When Pb2Lu2ZnW2O12 in R-3 (on the lattice of Pb2La2ZnW2O12) is calculated with HSE06 hybrid DFT, the computed energy gap is 3.85 eV. We ran r2SCAN+rVV10 on SmBe2ScS5 in P-4m2, #115 and found that its mean atomic volume is 18.4 Å^3/atom. When CaGaH5 in P2_1, #4 (biaxially strained by +1% in the (001) plane) is calculated with r2SCAN+D3(BJ), the mean atomic volume is 10.4 Å^3/atom. When plutonium(III) chloride in P6_3/m, #176 is calculated with r2SCAN+SOC, the maximum atom-resolved spin moment is 4.832 μ_B and the maximum magnitude of the site-projected orbital moment is 1.871 μ_B. We ran DFT (PBEsol) on CoPdAg2In in P3m1, #156 (biaxially strained by +1.6% in the (0001) plane) (remark: without LO-TO splitting) and found that its top zone-centre optical mode is 197 cm^-1. When MgTi5O11 in Cmc2_1, #36 is calculated with r2SCAN, harmonic, the highest phonon frequency calculated with r2SCAN is 958 cm^-1, the minimum phonon frequency at zone-boundary points that double the primitive cell (r2SCAN, imaginary shown as negative) is 15.8 cm^-1 and the r2SCAN ratio of the top to the bottom of the first phonon gap (1 if gapless) is 1. When CmHTe in P-6m2, #187 is calculated with HSE06 hybrid DFT, the computed Eg^dir is 2.42 eV and the computed band-gap energy (incl. SOC) is 1.96 eV. When Cr7C3 in P63mc is calculated with r2SCAN meta-GGA, the magnetization M is 0.06 Bohr magnetons per atom. When Rh2AsTe in P4mm, #99 is calculated with r2SCAN+rVV10, the Rh 4d partial density of states at the Fermi level per eV per Rh atom is 0.30, the As 4s partial density of states at the Fermi level per eV per As atom is 0.002, the As 4p partial density of states at the Fermi level per eV per As atom is 0.24, the Te 5s partial density of states at the Fermi level per eV per Te atom is 0.004 and the Te 5p partial density of states at the Fermi level per eV per Te atom is 0.35. When MgIn2 in Cmcm, #63 is calculated with r2SCAN meta-GGA, the Im ε_inter at ħω = 0.5 eV is 84, the Im ε_inter at ħω = 0.75 eV is 76, the Im ε_inter at ħω = 1 eV is 72, the Im ε_inter at ħω = 1.25 eV is 61, the Im ε_inter at ħω = 1.5 eV is 36 and the Im ε_inter at ħω = 2 eV is 14. When Ba2SrBi2 in Cmc21 (at 600 K) is calculated with r2SCAN+rVV10, the median free path of the heat carriers is 8.8 nm, the median vg (heat carriers) is 1.3 km/s and the median τ of heat-carrying phonons is 5.2 ps. We ran r2SCAN+rVV10 on Rb2In2As3 in C2/m and found that its nearest-neighbour spacing d(As–As) is 2.44 angstrom, its dNN(In–As) is 2.67 angstrom and its dNN(Rb–As) is 3.39 angstrom. We ran r2SCAN meta-GGA on In2SbGaAlAs5 in Cm, #8 (+4.5% [001] uniaxial strain) and found that its min. optical phonon freq. at Γ (imag. as negative) is 42.42 cm^-1. When V5CrGe2 in P-4m2 is calculated with r2SCAN meta-GGA, the per-atom electron population of the occupied Ge(4p) states is 3.2 and the germanium 4p band centre (filled states only, Fermi level at zero) is -3.69 eV. We ran r2SCAN meta-GGA on BaAgSi3 in I4mm, #107 and found that its room-temperature resistivity is 21.6 uOhm cm. We ran a dielectric-dependent hybrid + spin-orbit coupling on the PbZrxSn1−xO3 (x = 0.25)/PbSnO3 interface grown on PbZr0.25Sn0.75O3(001) and found that its ΔEv (PbZr0.25Sn0.75O3 relative to PbSnO3) is 0.026 eV, its computed energy gap of PbZr0.25Sn0.75O3 is 3.789 eV and its computed energy gap of PbSnO3 is 3.037 eV. We ran HSE06 + spin-orbit coupling on electrons in AgMgInSe3 in Cm and found that its maximum power factor divided by relaxation time at 300 K is 1.6 ×10¹⁰ W/(m K² s), its maximum power factor divided by relaxation time at 600 K is 4.2 ×10¹⁰ W/(m K² s) and its maximum power factor divided by relaxation time at 900 K is 7.5 ×10¹⁰ W/(m K² s). When cubic MgS (100) with a cubic Nb3Au (100) overlayer, lattice match 2 is calculated with r2SCAN+rVV10 (remark: this method failed a lab check: work of separation), the ideal work of separation (W_sep) is 1.36 J m⁻². When pyrite-type osmium ditelluride (temperature: 600, bands: hse06) is calculated with Boltzmann transport at a constant relaxation time (r2SCAN's bands fitted to HSE06's, with spin-orbit coupling), the Seebeck coefficient S at 600 K and zero doping is -199 uV/K. When NH4HgCl2 in Cm, #8 is calculated with r2SCAN+rVV10, the dNN(N–H) is 1.02 angstrom, the dNN(H–Cl) is 2.09 angstrom and the dNN(Hg–Cl) is 2.59 angstrom. We ran r2SCAN meta-GGA on MgNi2Ge in P6_3/mmc, #194 and found that its computed energy gap is 0.00 eV. We ran vdW-DF-C09 on IrCd2 in Fm-3m, #225 (remark: without LO-TO splitting) and found that its top zone-centre optical mode is 158 cm^-1. We ran r2SCAN+rVV10 on Zn2Sn2Sb3As in C2 and found that its average phonon frequency of the Zn atoms is 143 cm^-1, its average phonon frequency of the Sn atoms is 129 cm^-1, its average phonon frequency of the Sb atoms is 124 cm^-1 and its average phonon frequency of the As atoms is 167 cm^-1. When p-type conduction in Al2Ge2O7 in P2_1/c, #14 is calculated with r2SCAN + spin-orbit coupling, the maximum power factor divided by relaxation time at 300 K is 29 ×10¹⁰ W/(m K² s), the maximum power factor divided by relaxation time at 600 K is 42 ×10¹⁰ W/(m K² s) and the maximum power factor divided by relaxation time at 900 K is 44 ×10¹⁰ W/(m K² s).